{"formula": "C2 N2 Te1", "sg": "Cmce", "xc": "rVV10", "unit cell volume [Å³]": 873.2, "number of atoms in the cell": 40, "volume per atom [Å³]": 21.83}
{"formula": "As1 Se2 Te2 V1", "sg": "P2/m", "xc": "PBE+D3(BJ)", "cell volume [Å³]": 140.8, "number of formula units Z": 1}
{"formula": "Al1 Li1 O2", "sg": "R-3m", "xc": "rigid-ion Morse (force field)", "volume of the unit cell (hexagonal axes, Z = 3) [Å³]": 119.4, "volume per atom [Å³]": 9.949}
{"formula": "rock-salt KCl", "sg": "Fm-3m", "xc": "r2SCAN+D4", "unit cell volume [Å³]": 246.4, "number of atoms in the cell": 8}
{"formula": "Al2 Pr1 Si2", "sg": "P-3m1", "xc": "PBEsol", "unit-cell volume (Z = 1) [Å³]": 101.6}
{"formula": "ordered Zn0.5Hg0.5Te", "sg": "P-4m2", "xc": "MACE-MPA-0 (machine-learned potential)", "volume of the conventional unit cell (4 atoms) [Å³]": 133.3}
{"formula": "C40 NbSi2", "sg": "P6222", "xc": "PET-MAD-S 1.6 (machine-learned potential)", "cell volume V [Å³]": 130.3, "number of formula units Z": 3}
{"formula": "Nb15Mn16Be", "sg": "Fm-3m", "xc": "r2SCAN", "unit cell volume (128 atoms) [Å³]": 1787}
{"formula": "Ag2 Al1", "sg": "C2/c", "xc": "PBEsol", "volume of the unit cell [Å³]": 193.0, "number of atoms in the cell": 12}
{"formula": "Br2 I4 In1 Na2 Sc1", "sg": "P-1", "xc": "LDA", "unit-cell volume (10 atoms) [Å³]": 339.8}
{"formula": "Pb1 Sn1 Sr1 Te3", "sg": "Imm2", "xc": "r2SCAN+SOC", "unit cell volume (12 atoms) [Å³]": 422.2}
{"formula": "Sc6FeInTe", "sg": "P-6", "xc": "PBEsol", "unit cell volume [Å³]": 190.2, "number of formula units Z": 1}
{"formula": "alpha-Zr", "sg": "P63/mmc", "xc": "PBEsol", "conventional cell volume [Å³]": 44.97, "number of atoms in the cell": 2}
{"formula": "O4 Ru1 W1", "sg": "Cmmm", "xc": "r2SCAN+U", "unit-cell volume [Å³]": 132.5, "number of formula units Z": 2, "volume per atom [Å³]": 11.04}
{"formula": "Co2 Mg1 Sc3", "sg": "P4/mmm", "xc": "HSE06", "conventional cell volume [Å³]": 113.7, "number of formula units Z": 1, "volume per atom [Å³]": 18.96}
{"formula": "La3RuPb", "sg": "Pm-3m", "xc": "SCAN", "volume of the conventional unit cell (Z = 1) [Å³]": 160.3}
{"formula": "B1 C4 Cu1 N4", "sg": "P-43m", "xc": "SevenNet-l3i5 (machine-learned potential)", "unit cell volume [Å³]": 159.6, "number of atoms in the cell": 10}
{"formula": "RbK3I4", "sg": "Cmmm", "xc": "WC", "conventional cell volume [Å³]": 716.7, "number of atoms in the cell": 16}
{"formula": "Mo1 Nb3", "sg": "P4/mmm", "xc": "r2SCAN", "unit cell volume (4 atoms) [Å³]": 69.16}
{"formula": "Ag1 P2 S6 Sb1", "sg": "P21", "xc": "r2SCAN+rVV10", "cell volume V (20 atoms) [Å³]": 438.8}
{"formula": "O4 W1 Zr1", "sg": "I41/amd", "xc": "r2SCAN+U", "cell volume [Å³]": 253.9, "number of atoms in the cell": 24, "volume per atom [Å³]": 10.58}
{"formula": "Ir1 Mn2 O6", "sg": "Pbcn", "xc": "r2SCAN+U", "cell volume V (Z = 4) [Å³]": 349.9}
{"formula": "Be3Hg3SeTe5", "sg": "P3m1", "xc": "SCAN+rVV10", "conventional cell volume (Z = 1) [Å³]": 323.4, "volume per atom [Å³]": 26.95}
{"formula": "K2PtF6", "sg": "Pnnm", "xc": "r2SCAN+rVV10", "unit-cell volume (Z = 2) [Å³]": 256.0}